DFT results

rhombohedral Hf4YS8 (R-3m); r²SCAN; worst-axis ρ0λ 75.5 ×10⁻¹⁶ Ω m²
orthorhombic Ni5YGe3 (Pnma); r²SCAN; ΔEf -0.5 eV per atom